DFT results

* α-GaN, carbon–carbon complex (C_N–C_N): HSE06 hybrid DFT (remark: C_N–C_N(+4) may not be converged; the host may rearrange around C_N–C_N(+4)) transition level above valence band (+4/+2) 0.33 eV, transition level below conduction band (+4/+2) 2.87 eV
* BiCl₆LiSn (space group P3̄1c): r²SCAN+rVV10 energy above hull 27 meV/atom, cohesive energy 3.12 eV/atom, density 3.80 g/cm³, formation energy with spin-orbit coupling -1.346 eV/atom
* Br₄LiMn (space group P1̄): r²SCAN+U+rVV10 net magnetic moment 0.00 μB/atom
* Ca₂NiO₆Ta (space group P2₁/m): r²SCAN+U volume 11.5 Å³/atom
* L21 AlPd₂Ti: r2SCAN meta-GGA mean Bader basin volume (Pd) 21.0 Å³, mean Bader basin volume (Ti) 9.7 Å³, mean Bader basin volume (Al) 8.3 Å³
* HgCdO2 (space group R-3m), Hg on Cd's site: r²SCAN with HSE06 band edges unpaired electrons (charge +1) 1, unpaired electrons (charge 0) 0.00
* Ho2S3 (space group P21/m): r2SCAN meta-GGA (remark: 4f levels left out) energy above hull 8 meV/atom, density 6.05 g/cm³; vs observed: density = 6.06 g/cm³ (δ)
* F₈NaSrZn₂ (space group I4̄): HSE06 hybrid DFT theoretical band gap 0.00 eV
* Sc3RhPt2 (space group Cmmm): r2SCAN meta-GGA absorption of a small sphere in water (400 to 700 nm) 29 μm²/μm³, absorption of a small sphere in water (700 to 1350 nm) 5.8 μm²/μm³
* CeGe₃Ir (space group I4mm): r2SCAN meta-GGA mean Bader charge (Ce) 1.58 e, mean Bader charge (Ir) -1.27 e, mean Bader charge (Ge) -0.10 e
* BGa₃Nb₂Zr₃ (space group P6₃/mcm): r2SCAN meta-GGA shear modulus 65 GPa, Young's modulus 169 GPa
* CaRhPdP2 (space group I-4m2): r2SCAN meta-GGA volume 16.0 Å³/atom
* AgScSnS4 (space group Imma): r²SCAN shifted to the HSE06 gap refractive index at 589 nm (along a) 2.89, refractive index at 589 nm (along b) 2.95, refractive index at 589 nm (along c) 3.01
* PtScSi₃ (space group P2/m): r2SCAN meta-GGA plasma frequency 3.76 eV, rms Fermi velocity 6.10 ×10⁵ m/s, resistivity times mean free path 22.9 ×10⁻¹⁶ Ω m², lowest plasma frequency 2.25 eV, highest plasma frequency 4.69 eV, resistivity times mean free path along best axis 15.2 ×10⁻¹⁶ Ω m²
* As₂Cs₂H₂O₇ (space group C2/c): r²SCAN+SOC valence spin splitting 0.00 meV, valence spin splitting coefficient α 0.00 eV Å, conduction spin splitting 0.00 meV, conduction spin splitting coefficient α 0.00 eV Å
* CuIn5S8 (space group C2): r2SCAN meta-GGA rms displacement at 298 K (S, a) 0.120 Å, rms displacement at 298 K (S, b) 0.118 Å, rms displacement at 298 K (S, c) 0.116 Å
* GaGePd₆ (space group P4/mmm): r2SCAN meta-GGA resistivity times mean free path along worst axis 13.6 ×10⁻¹⁶ Ω m²
* K2YbCdAs2 (space group P-4m2): r²SCAN+rVV10 energy above hull 0.0 meV/atom, cohesive energy 2.78 eV/atom, density 4.94 g/cm³, formation energy with spin-orbit coupling -0.854 eV/atom
* HfSb₃Sc₂ (space group I4/mmm): r²SCAN+rVV10 interband ε2 (0.5 eV) 12, interband ε2 (0.75 eV) 10, interband ε2 (1 eV) 10, interband ε2 (1.25 eV) 10, interband ε2 (1.5 eV) 13, interband ε2 (2 eV) 13
* IrSSb (space group P2₁/c): r2SCAN meta-GGA hole mass (at 4° from the normal to the bc plane) 0.33 m_e, hole mass (at 4° from c) 0.42 m_e, hole mass (along b) 0.84 m_e
* BiLaO₆Ru (space group P312): HSE06 hybrid DFT largest spin moment on one atom 1.590 μB
* CoB (space group Pnma), +0.75% biaxial strain in the (100) plane: DFT (PBEsol) density of states within about 0.2 eV of the Fermi level 0.185 states/eV per atom, energy relative to the unstrained cell 1.314 meV/atom, mean in-plane stress, positive in tension 3.920 GPa
* PdRhYZn (space group F4̄3m): r2SCAN meta-GGA states at the Fermi level 0.54 per eV per atom
* BaCaCoO₄ (space group P2₁/m): r²SCAN+U bulk modulus 61 GPa
* MgZn2Cl6 (space group C2/m): r²SCAN+rVV10 (remark: doubtful: it includes the strain energy of another functional's geometry) formation energy -1.66 eV/atom
* Zr6RhPd (space group R-3): r2SCAN meta-GGA volume 20.3 Å³/atom
* Li7MnN4 (space group P42/nmc): r2SCAN meta-GGA energy above hull 0.0 meV/atom, cohesive energy 3.46 eV/atom, density 2.48 g/cm³; vs observed: Li7MnN4 (cubic, CaF2-type superstructure, P-43n): density = 2.42 g/cm³ (X-ray diffraction)
* Mn₂S₄Tl (space group P2/m): HSE06 hybrid DFT theoretical gap of one spin 1.59 eV
* CuAlTe₂ (110) (I4̄2d) with an AgInSe₂ (110) (I4̄2d) overlayer: r²SCAN+rVV10 with HSE06 band edges (remark: not checked against measurements) valence offset (film less substrate) -0.48 eV, conduction offset (film less substrate) -1.71 eV
* Cs₄HfS₄ (space group I4̄2m): r²SCAN+rVV10 shifted to the HSE06 gap refractive index at long wavelengths 1.91, electronic permittivity 3.66, refractive index at 589 nm 1.98, birefringence at long wavelengths 0.010, birefringence at 589 nm 0.010, Abbe number 19
* BGaO₃ (space group Pnma): HSE06 hybrid DFT theoretical least direct gap 5.88 eV, theoretical band gap with spin-orbit coupling 5.80 eV
* InAlVF6 (space group P312): r²SCAN+U and HSE06 electronic permittivity 2.37, ionic permittivity 8.31, refractive index 1.54, birefringence 0.001, reflectance below the gap 0.045, electronic polarisability 10.6 Å³ per formula unit